Formula & Symmetry & Method & vib. free energy (50 K) [meV per atom] & vib. free energy (100 K) [meV per atom] & vib. free energy (200 K) [meV per atom] & vib. free energy (298 K) [meV per atom] & vib. free energy (600 K) [meV per atom] & vib. free energy (1000 K) [meV per atom] \\
\hline
orthorhombic LaPS & Pnma & DFT-r2SCAN & 35 & 32 & 16 & -11 & -135 & -358 \\
6H-perovskite Ru$_{2}$TmBa$_{3}$O$_{9}$ & - & DFT-r2SCAN & 55 & 52 & 39 & 18 & -86 & -281 \\
hexagonal AgSrAs & P6$_{3}$/mmc & DFT-r2SCAN & 20 & 13 & -14 & -53 & -217 & -495 \\
ThRu4P12 & Im-3 & DFT-r2SCAN & 54 & 53 & 44 & 27 & -66 & -245 \\
Zn2GeSiP4 & I-4 & DFT-r2SCAN & 49 & 47 & 35 & 14 & -90 & -285 \\
triclinic C$_{4}$H$_{16}$B$_{2}$N$_{2}$ & P-1 & r2SCAN+rVV10 & 245 & 244 & 240 & 233 & 197 & 117 \\
monoclinic La$_{2}$CaSe$_{4}$ & P2/m & r2SCAN+rVV10 & 22 & 17 & -8 & -44 & -198 & -463 \\
trigonal SnBaTeO$_{6}$ & P312 & DFT-r2SCAN & 67 & 65 & 55 & 37 & -54 & -228 \\
monoclinic ordered Sr$_{0.5}$Ca$_{0.5}$TiGeO$_{5}$ & P2$_{1}$ & DFT-r2SCAN & 70 & 69 & 60 & 44 & -39 & -204 \\
tetragonal ordered Ba$_{0.5}$Sr$_{0.5}$MgF$_{4}$ & I-4 & DFT-r2SCAN & 46 & 43 & 28 & 4 & -111 & -320 \\
tetragonal Au$_{2}$Nb$_{3}$ & I4/mmm & DFT-r2SCAN & 26 & 21 & -1 & -34 & -179 & -431 \\
monoclinic sodium aluminum hexahydride & P2$_{1}$/c & DFT-r2SCAN & 121 & 120 & 112 & 99 & 33 & -101 \\
orthorhombic germanium diselenide & Fdd2 & r2SCAN+rVV10 & 28 & 22 & -2 & -37 & -188 & -446 \\
orthorhombic ordered Ba$_{0.5}$Ca$_{0.5}$O & Pnma & DFT-r2SCAN & 44 & 41 & 27 & 3 & -110 & -317 \\
LiDySe2 & R-3m & DFT-r2SCAN & 25 & 20 & -2 & -36 & -183 & -438 \\
rhombohedral GaMn & R-3m & DFT-r2SCAN & 30 & 27 & 8 & -22 & -156 & -393 \\
orthorhombic hafnium nitride bromide & Pmmn & r2SCAN+rVV10 & 51 & 47 & 30 & 4 & -113 & -326 \\
YCu7O12 & Im-3 & DFT-r2SCAN & 69 & 68 & 61 & 47 & -32 & -191 \\
Fe2(SeO3)3 & P63/m & r2SCAN+U & 68 & 66 & 55 & 37 & -53 & -228 \\
ZrCoAs & F-43m & DFT-r2SCAN & 37 & 35 & 22 & -3 & -118 & -331 \\
LaIr2Si2 & I4/mmm & DFT-r2SCAN & 39 & 36 & 20 & -6 & -127 & -347 \\
Zr4ON3 & Cmmm & DFT-r2SCAN & 58 & 57 & 47 & 30 & -62 & -240 \\
MgGaAlO4 & P4122 & DFT-r2SCAN & 82 & 82 & 78 & 67 & 3 & -136 \\
monoclinic VSrHTeO$_{6}$ & P2$_{1}$/c & DFT-r2SCAN & 89 & 87 & 76 & 58 & -32 & -203 \\